Computed values

Q: What does a learned potential, harmonic, at constant volume, without any electrons' part, on a structure that the potential relaxed and DFT didn't give for Hf6CoBi2 intermetallic (P-62m, hexagonal)?
A: The MLIP harmonic C_V(298 K) is 217.8 J/(mol K).

Task: estimate the a learned potential, harmonic, at constant volume, without any electrons' part, on a structure that the potential relaxed and DFT didn't result for tetragonal MoZnSr2O6.
Answer: MLIP harmonic C_V(298 K) 200 J/(mol K)

In experiments on SiS2 (Ibam), the heat capacity is 77.5 J/(mol K) (298 K).
Q: What does a learned potential, harmonic, at constant volume, without any electrons' part, on a structure that the potential relaxed and DFT didn't give for SiS2 (I-43m)?
A: The MLIP harmonic C_V(298 K) is 60.0 J/(mol K).

Experiment gives AlLiO2 (R-3m) a heat capacity of 67.83 J/(mol K) (α, 298.15 K).
Q: What does a learned potential, harmonic, at constant volume, on a structure that the potential relaxed and DFT didn't give for alpha-AlLiO2?
A: The MLIP harmonic C_V(298 K) is 66.0 J/(mol K).

Q: What does PET-MAD, harmonic, at constant volume, on a structure that the potential relaxed and DFT didn't give for BaAuGaSe3 (C2/m)?
A: The MLIP harmonic C_V(298 K) is 144.0 J/(mol K).

Task: estimate the PET-MAD, harmonic, at constant volume, on a structure that the potential relaxed and DFT didn't result for Zn2N (R-3m).
Answer: MLIP harmonic C_V(298 K) 63.3 J/(mol K)

Q: What does a learned potential, harmonic, at constant volume, without any electrons' part, on a structure that the potential relaxed and DFT didn't give for the cobalt tin tantalum oxide CoSnTa2O8 (Cmmm, orthorhombic)?
A: The MLIP harmonic C_V(298 K) is 223 J/(mol K).

Q: What does a learned potential, harmonic, at constant volume, without any electrons' part, on a structure that the potential relaxed and DFT didn't give for the hafnium cobalt arsenide Hf2CoAs (P2_1/m, monoclinic)?
A: The MLIP harmonic C_V(298 K) is 94.8 J/(mol K).

Task: estimate the a learned potential, harmonic, at constant volume, without any electrons' part, on a structure that the potential relaxed and DFT didn't result for Pr3Pt8Ga3 intermetallic (Immm, orthorhombic).
Answer: MLIP harmonic C_V(298 K) 339 J/(mol K)

When CaB2O4 (Pbcn) is measured, the heat capacity is 103.9 J/(mol K) (298 K).
Task: estimate the a learned potential, harmonic, at constant volume, on a structure that the potential relaxed and DFT didn't result for CaB2O4 (P2_1/c, monoclinic).
Answer: MLIP harmonic C_V(298 K) 94.5 J/(mol K)

Q: What does PET-MAD, harmonic, at constant volume, on a structure that the potential relaxed and DFT didn't give for TiSi2N4 (Pnma, orthorhombic)?
A: The MLIP harmonic C_V(298 K) is 105.0 J/(mol K).

Q: What does PET-MAD, harmonic, at constant volume, on a structure that the potential relaxed and DFT didn't give for Sn4As2Se (R-3m)?
A: The MLIP harmonic C_V(298 K) is 170.8 J/(mol K).

In experiments on InS (Pnnm), the heat capacity is 49.5 J/(mol K).
Task: estimate the a learned potential, harmonic, at constant volume, without any electrons' part, on a structure that the potential relaxed and DFT didn't result for the indium sulfide InS (Pnnm, orthorhombic).
Answer: MLIP harmonic C_V(298 K) 46.0 J/(mol K)

Q: What does PET-MAD, harmonic, at constant volume, on a structure that the potential relaxed and DFT didn't give for InSi3N5 (Pna21)?
A: The MLIP harmonic C_V(298 K) is 132.3 J/(mol K).

Task: estimate the a learned potential, harmonic, at constant volume, without any electrons' part, on a structure that the potential relaxed and DFT didn't result for Sc3Pt8Ga19 intermetallic (P6_3/mmc, hexagonal) (element: Sc).
Answer: MLIP harmonic C_V(298 K) 711 J/(mol K)

Task: estimate the a learned potential, harmonic, at constant volume, without any electrons' part, on a structure that the potential relaxed and DFT didn't result for GeReS3 (P2_1/c, monoclinic) (element: Ge).
Answer: MLIP harmonic C_V(298 K) 109.0 J/(mol K)

Task: estimate the PET-MAD, harmonic, at constant volume, on a structure that the potential relaxed and DFT didn't result for the lanthanum silver antimonide LaAg3Sb2 (P4/nmm, tetragonal).
Answer: MLIP harmonic C_V(298 K) 147.0 J/(mol K)

Q: What does PET-MAD, harmonic, at constant volume, on a structure that the potential relaxed and DFT didn't give for SrYGaTe4 (Pnma)?
A: The MLIP harmonic C_V(298 K) is 170.1 J/(mol K).

Task: estimate the a learned potential, harmonic, at constant volume, without any electrons' part, on a structure that the potential relaxed and DFT didn't result for the strontium copper hafnium sulfide Sr2Cu2HfS5 (C2/m, monoclinic).
Answer: MLIP harmonic C_V(298 K) 231 J/(mol K)

Task: estimate the PET-OMat, harmonic, at constant volume, on a structure that the potential relaxed and DFT didn't result for Sn3VO5 (P21/c).
Answer: MLIP harmonic C_V(298 K) 180.0 J/(mol K)

Task: estimate the PET-OMat, harmonic, at constant volume, on a structure that the potential relaxed and DFT didn't result for Gd3Ni2Pb intermetallic (Pnma, orthorhombic).
Answer: MLIP harmonic C_V(298 K) 146.4 J/(mol K)

Task: estimate the a learned potential, harmonic, at constant volume, without any electrons' part, on a structure that the potential relaxed and DFT didn't result for the indium gallium aluminum oxide InGa2AlO6 (Pna2_1, orthorhombic).
Answer: MLIP harmonic C_V(298 K) 178 J/(mol K)

Q: What does PET-MAD, harmonic, at constant volume, on a structure that the potential relaxed and DFT didn't give for the potassium lead thorium fluoride K2Pb3ThF12 (P-6, hexagonal) (element: F)?
A: The MLIP harmonic C_V(298 K) is 416 J/(mol K).

Q: What does PET-MAD, harmonic, at constant volume, on a structure that the potential relaxed and DFT didn't give for MgNiAl5 intermetallic (I4/mmm, tetragonal)?
A: The MLIP harmonic C_V(298 K) is 157.5 J/(mol K).

Task: estimate the a learned potential, harmonic, at constant volume, without any electrons' part, on a structure that the potential relaxed and DFT didn't result for chalcopyrite GaAgSe2 (element: Se).
Answer: MLIP harmonic C_V(298 K) 94.8 J/(mol K)

Task: estimate the PET-MAD, harmonic, at constant volume, on a structure that the potential relaxed and DFT didn't result for ScGaHfO5 (Pnma).
Answer: MLIP harmonic C_V(298 K) 148.8 J/(mol K)

Q: What does PET-MAD, harmonic, at constant volume, on a structure that the potential relaxed and DFT didn't give for MoSi2O7 (P2_1, monoclinic)?
A: The MLIP harmonic C_V(298 K) is 165 J/(mol K).

Task: estimate the a learned potential, harmonic, at constant volume, on a structure that the potential relaxed and DFT didn't result for Ta7B4C4 (Immm).
Answer: MLIP harmonic C_V(298 K) 266 J/(mol K)

Task: estimate the a learned potential, harmonic, at constant volume, on a structure that the potential relaxed and DFT didn't result for Na2SbBr5 (P-1, triclinic).
Answer: MLIP harmonic C_V(298 K) 193.6 J/(mol K)

Task: estimate the a learned potential, harmonic, at constant volume, without any electrons' part, on a structure that the potential relaxed and DFT didn't result for the magnesium vanadium oxide MgVO3 (Cmcm, orthorhombic).
Answer: MLIP harmonic C_V(298 K) 88.5 J/(mol K)

Task: estimate the PET-MAD, harmonic, at constant volume, on a structure that the potential relaxed and DFT didn't result for the copper indium oxide CuInO (P3, trigonal).
Answer: MLIP harmonic C_V(298 K) 65.1 J/(mol K)

Q: What does a learned potential, harmonic, at constant volume, on a structure that the potential relaxed and DFT didn't give for the titanium tin fluoride TiSnF6 (P1, triclinic)?
A: The MLIP harmonic C_V(298 K) is 167.2 J/(mol K).